Calculated properties

- tetragonal AlGaAs₂(100) [zincblende (110)] grown on cubic CuBr(110): r²SCAN+rVV10 with HSE06 band edges (remark: not checked against measurements) ΔEv (film relative to the substrate) 0.73 eV, ΔEc (film relative to the substrate) 0.29 eV
- tetragonal InGaP₂(112) [zincblende (110)] grown on tetragonal Ga₂AsP(112) [zincblende (110)], fit 2: HSE06 (remark: not checked against measurements) ΔEv (film relative to the substrate) -0.15 eV, ΔEc (film relative to the substrate) -0.12 eV
- cubic AgCl(100) grown on cubic PtP₂(100): r²SCAN+rVV10 with HSE06 band edges ΔEv (film relative to the substrate) -0.84 eV, ΔEc (film relative to the substrate) -0.24 eV
- monoclinic HfSe₃(001) grown on orthorhombic BaCO₃(101): r²SCAN+rVV10 with HSE06 band edges ΔEv (film relative to the substrate) 0.97 eV, ΔEc (film relative to the substrate) -4.47 eV
- cubic CaTe(100) grown on monoclinic As₂Se₃(010): r²SCAN+rVV10 with HSE06 band edges ΔEv (film relative to the substrate) 0.90 eV, ΔEc (film relative to the substrate) 0.96 eV
- rhombohedral RbSmO₂(0001) grown on TiO₂(100) [P4₂/mnm], fit 2: r²SCAN+rVV10 with HSE06 band edges (remark: 4f levels left out) ΔEv (film relative to the substrate) 2.44 eV, ΔEc (film relative to the substrate) 3.95 eV
- cubic SiGe(110) grown on cubic KZnF₃(100), fit 2: r²SCAN+rVV10 with HSE06 band edges ΔEv (film relative to the substrate) 3.53 eV, ΔEc (film relative to the substrate) -1.84 eV
- I4/mmm Bi2O2Se(103) on R-3m GeSb2Te4(0001): r²SCAN+rVV10 with HSE06 band edges ΔEv (film relative to the substrate) -0.766 eV
- cubic CsF(100) grown on cubic RbH(100): r²SCAN+rVV10 with HSE06 band edges ΔEv (film relative to the substrate) -3.47 eV, ΔEc (film relative to the substrate) -0.0305 eV
- P-3m1 BaMg2As2(0001) on Fd-3m Si(100), fit 3: r²SCAN+rVV10 with HSE06 band edges ΔEv (film relative to the substrate) -0.545 eV, ΔEc (film relative to the substrate) -0.0872 eV
- monoclinic As₂Se₃(010) grown on hexagonal YInO₃(101̄0): r²SCAN+rVV10 with HSE06 band edges ΔEv (film relative to the substrate) 1.46 eV, ΔEc (film relative to the substrate) -0.15 eV
- tetragonal Ca₄Sb₂O(001) grown on hexagonal GaN(101̄0): r²SCAN+rVV10 with HSE06 band edges ΔEv (film relative to the substrate) 1.87 eV, ΔEc (film relative to the substrate) 0.0367 eV
- cubic ZnTe(110) grown on cubic NbRuSb(110): r²SCAN+rVV10 with HSE06 band edges ΔEv (film relative to the substrate) -0.825 eV, ΔEc (film relative to the substrate) 0.215 eV
- P63/mmc MnTe(0001) on P-421m BaSe3(100): r²SCAN+rVV10 with HSE06 band edges ΔEv (film relative to the substrate) 1.33 eV, ΔEc (film relative to the substrate) 0.54 eV
- monoclinic Pb₂O₃(101̄) grown on tetragonal Pb₂ZrTiO₆(100) [perovskite (110)]: r²SCAN+rVV10 with HSE06 band edges ΔEv (film relative to the substrate) 0.0301 eV
- orthorhombic P₂O₅(100) grown on tetragonal Cu₂CdSiTe₄(110): r²SCAN+rVV10 with HSE06 band edges ΔEv (film relative to the substrate) -6.02 eV, ΔEc (film relative to the substrate) 0.45 eV
- hexagonal Sc₂O₂S(0001) grown on cubic Si(111): r²SCAN+rVV10 with HSE06 band edges ΔEv (film relative to the substrate) -1.97 eV, ΔEc (film relative to the substrate) 0.156 eV
- P4/nmm SrHCl(101) on F-43m GaP(110): r²SCAN+rVV10 with HSE06 band edges ΔEv (film relative to the substrate) -1.96 eV, ΔEc (film relative to the substrate) 0.87 eV
- cubic CdSe(100) grown on tetragonal CuInTe₂(001), fit 2: r²SCAN+rVV10 with dielectric-dependent hybrid r²SCAN band edges (remark: not checked against measurements) ΔEv (film relative to the substrate) -1.41 eV, ΔEc (film relative to the substrate) -0.43 eV
- cubic Li₂Te(111) grown on rhombohedral Al₂O₃(0001): r²SCAN+rVV10 with HSE06 band edges ΔEv (film relative to the substrate) 2.36 eV, ΔEc (film relative to the substrate) -2.91 eV
- tetragonal InGaSb₂(100) [zincblende (110)] grown on cubic Cu₃TaS₄(110): r²SCAN+rVV10 with HSE06 band edges ΔEv (film relative to the substrate) 1.31 eV, ΔEc (film relative to the substrate) -1.43 eV
- orthorhombic CaNb₂O₄(100) grown on cubic GaAs(110): r²SCAN+rVV10 with HSE06 band edges ΔEv (film relative to the substrate) 0.630 eV, ΔEc (film relative to the substrate) 1.42 eV
- cubic ScNiSb(110) grown on orthorhombic GeS(100), fit 2: r²SCAN+rVV10 with HSE06 band edges ΔEv (film relative to the substrate) 0.985 eV, ΔEc (film relative to the substrate) -0.343 eV
- P63/mmc BN(0001) on F-43m BeS(111)B: r²SCAN+rVV10 with HSE06 band edges ΔEv (film relative to the substrate) -2.12 eV, ΔEc (film relative to the substrate) -0.685 eV